Simulation summary

When Nb6AgHg3 (Amm2) is calculated with HISS, the cell volume V is 371.8 Å³ and the number of atoms in the cell is 20. We ran r2SCAN on Hf5Fe2Cu (P4mm) and found that its cell volume V is 418.6 Å³ and its number of formula units Z is 3. We ran EAM (force field) on tetragonal Al5Mo3 (#123) and found that its unit cell volume (8 atoms) is 138.0 Å³. We ran r2SCAN on orthorhombic CuInTiZn (#47) and found that its unit-cell volume (Z = 1) is 64.00 Å³. We ran r2SCAN+rVV10 on monoclinic Cu2GeHgTe4 (#11) and found that its cell volume V is 448.2 Å³ and its number of formula units Z is 2. When orthorhombic Bi2Pd (#58) is calculated with r2SCAN, the conventional cell volume is 160.3 Å³ and the number of formula units Z is 2. When monoclinic BCPr2 (#12) is calculated with r2SCAN+rVV10, the conventional cell volume (16 atoms) is 358.9 Å³. When rhombohedral CdGa5P4 (#160) is calculated with SevenNet-0 (machine-learned potential), the unit cell volume (hexagonal axes, 30 atoms) is 664.7 Å³. We ran HSE06 on KMgP (P4/nmm) and found that its unit cell volume is 149.7 Å³ and its number of atoms in the cell is 6. We ran PET-OMAD-S (machine-learned potential) on TiW3B4 (Pmm2) and found that its conventional cell volume (8 atoms) is 81.54 Å³. When RbPu3F10 (C2/m) is calculated with r2SCAN+U, the conventional cell volume is 896.0 Å³ and the number of formula units Z is 4. We ran HSE12s on Nb2SiP (P4mm) and found that its volume of the unit cell (4 atoms) is 61.59 Å³. When rhombohedral CdPb4Se5 (#166) is calculated with PET-OMAD-S (machine-learned potential), the volume of the unit cell (hexagonal axes, Z = 3) is 812.7 Å³. We ran EAM (force field) on cubic AgAl2Ti (#225) and found that its volume of the conventional unit cell (Z = 4) is 289.6 Å³. When BaLaCu4 (P6/mmm) is calculated with HSE06, the unit cell volume (Z = 1) is 140.6 Å³ and the volume per atom is 23.44 Å³. We ran PBEsol on tetragonal HfNYZr2 (#123) and found that its conventional cell volume (Z = 1) is 95.55 Å³. We ran PBEsol on rock-salt PbSe (Fm-3m) and found that its cell volume V (8 atoms) is 226.7 Å³ and its volume per atom is 28.34 Å³. When orthorhombic F2Mn (#60) is calculated with r2SCAN+U, the volume of the conventional unit cell (12 atoms) is 155.2 Å³ and the volume per atom is 12.93 Å³. We ran PET-OMat-S (machine-learned potential) on tetragonal HfNiPd (#107) and found that its unit cell volume (6 atoms) is 93.98 Å³ and its volume per atom is 15.66 Å³. When monoclinic GaI4In2Na (#10) is calculated with MACE-MPA-0 (machine-learned potential), the unit cell volume is 319.1 Å³ and the number of formula units Z is 1. We ran r2SCAN on monoclinic B2BeO4 (#9) and found that its unit cell volume is 397.0 Å³ and its number of formula units Z is 8. We ran r2SCAN on cubic Al4GdY (#216) and found that its volume of the conventional unit cell (Z = 4) is 487.7 Å³ and its volume per atom is 20.32 Å³. We ran MACE-MPA-0 (machine-learned potential) on hexagonal Al6MnSn2 (#189) and found that its volume of the conventional unit cell is 165.4 Å³ and its number of formula units Z is 1. We ran MACE-MPA-0 (machine-learned potential) on rhombohedral Co4NiSi10 (#166) and found that its unit-cell volume (hexagonal axes) is 586.6 Å³ and its number of atoms in the cell is 45.